Calculated properties

At the r2SCAN meta-GGA level, rhombohedral Al1 Co3 Ni1 Ta1 (space group R3m, rhombohedral) (remark: doubtful: it includes the strain energy of another functional's geometry) shows an enthalpy of formation of -0.2 eV per atom.
According to r2SCAN meta-GGA, rhombohedral In4 Pd3 Pt1 (space group R$\bar{3}$m, rhombohedral) has an enthalpy of formation of -0.6 eV per atom.
At the r²SCAN+rVV10 level, Ge5AsTe4 (space group I4/mmm) shows an enthalpy of formation of 0.0 eV per atom.
At the DFT-LDA level, PbSn2HgS4 (space group P2/m) (remark: doubtful: it includes the strain energy of another functional's geometry) shows an enthalpy of formation of -0.4 eV per atom.
According to r2SCAN meta-GGA, monoclinic C4 Ta1 Ti5 (space group C2/m, monoclinic) has an enthalpy of formation of -0.8 eV per atom.
At the r²SCAN+rVV10 level, Ag2InCl5 (space group Cm) shows an enthalpy of formation of -1.0 eV per atom.
At the PET-MAD (a learned potential that was trained on r²SCAN), at its own relaxed structure and not DFT's level, AlB2-type zirconium diboride (space group P6/mmm, hexagonal) shows an enthalpy of formation of -1.1 eV per atom. Experimentally, it has a formation enthalpy of -324 kJ/mol (298 K).
At the r2SCAN meta-GGA level, tetragonal Ba1 Ge2 P2 (space group P4$_{2}$mc, tetragonal) shows an enthalpy of formation of -0.6 eV per atom.
At the r2SCAN meta-GGA level, tetragonal In1 La2 O1 Sc1 (space group P4/mmm, tetragonal) shows an enthalpy of formation of -1.5 eV per atom.
At the r2SCAN meta-GGA level, tetragonal Mg1 Rh3 Sc4 (space group P4/mmm, tetragonal) shows an enthalpy of formation of -0.8 eV per atom.
According to r2SCAN meta-GGA, rhombohedral Ca1 Hf1 N2 (space group R$\bar{3}$m, rhombohedral) has an enthalpy of formation of -1.8 eV per atom.
According to r2SCAN meta-GGA, tetragonal Ir1 Pt2 W3 (space group P4/mmm, tetragonal) has an enthalpy of formation of -0.2 eV per atom.
According to r2SCAN meta-GGA, SrMg2In9 (space group P4/mmm) has an enthalpy of formation of -0.2 eV per atom.
At the HSE06 hybrid DFT level, tetragonal Br12 Cs4 Pb1 Sn3 (space group I4/m, tetragonal) shows an enthalpy of formation of -1.4 eV per atom.
At the OFR2 level, tetragonal Si3 Sr1 Zn1 (space group I4mm, tetragonal) shows an enthalpy of formation of -0.2 eV per atom.
According to vdW-DF2, full-Heusler Fe$_{2}$MnSi has an enthalpy of formation of -0.1 eV per atom.